r2SCAN predicts that rhombohedral KSn4(PO4)3 [R3c, rhombohedral] has a formation energy relative to the convex hull of 0.0 meV/atom, a cohesive energy of the solid of 5.00 eV atom⁻¹, a calculated density of 3.87 g cm⁻³ and a formation energy with SOC of -2.084 eV atom⁻¹. As measured, it has a density of 3.999 g/cm³ (X-ray density, X-ray diffraction).
r2SCAN+rVV10 predicts that monoclinic Ba3AgI2 [C2/m, monoclinic] has a principal component of the electric field gradient at the silver site of -4.06 ×10²¹ V/m² and a (V_xx − V_yy)/V_zz at the Ag site of 0.21.
HSE06 predicts that trigonal Ga2InPAs2 [P3m1, trigonal] has a lattice constant a of 4.064 Å, a unit-cell parameter c of 19.98 Å, a calculated density of 5.054 g cm⁻³, a mean NN distance of 2.452 Å, a minimum first-shell coordination distance d_min of As of 2.459 Å and a maximum distance from As to its first-shell neighbors of 2.633 Å.
MACE-MPA-0 (machine-learned potential) predicts that orthorhombic Ni2Se3 [Cmcm, orthorhombic] (remark: doubtful: it includes the strain energy of another functional's geometry) has an enthalpy of formation of -0.16 eV atom⁻¹.